{"compound": "hexagonal YCuO2(10-10)/orthorhombic InGaN2(110) [wurtzite (10-10)] stack", "method": "r2SCAN+rVV10 with HSE06 band edges", "valence offset (film less substrate) [eV]": -0.125, "conduction offset (film less substrate) [eV]": 2.21}